| Compound | Symmetry | expt. | Method | Result |
|---|---|---|---|---|
| coesite (silicon(IV) oxide) (SiO2) | C2/c | Grüneisen parameter = 0.41 (coesite), bulk modulus = 96 GPa (coesite, single crystal, isothermal, static compression), heat capacity = 45.46 J/(mol K) (coesite, 298 K); SiO2 (amorphous, fused silica): linear thermal expansion coefficient = 0.55 10⁻⁶/K (mean) | first-order quasi-harmonic phonons in HSE06 (with r²SCAN's k-mesh correction) | HSE06 direction-averaged linear CTE at 300 K 0.1 ppm/K; mean linear thermal expansion coefficient from 300 to 1000 K calculated with HSE06 1.4 ppm/K; average Grüneisen parameter at 300 K (HSE06) 0.010; thermal pressure coefficient γ_V at 300 K calculated with HSE06 0.02 MPa/K; K_R (300 K, HSE06) 107.7 GPa; constant-pressure heat capacity C_p at 300 K (HSE06) 44.1 J/(mol K) |
| Ni2SbTe3 | C2/m | - | r2SCAN meta-GGA | energy above the convex hull 45 meV/atom; crystal binding energy relative to isolated atoms 3.31 eV/atom; electronic density of states at the Fermi level N(E_F) 0.59 per eV per atom; unrenormalised electronic heat capacity coefficient 8.40 mJ/(mol K²); ρ 7.51 g/cm^3; heat of formation with spin-orbit effects included -0.194 eV/atom |